First-principles data

Formula & Space group & Method & Remark & Average of the 6 shortest interatomic distances from the W site [angstrom] \\
\hline
CuP$_2$WSe$_6$ & C2 & r2SCAN+rVV10 & doubtful: a missing or small moment may come from starting with too little spin, or none & 2.552 \\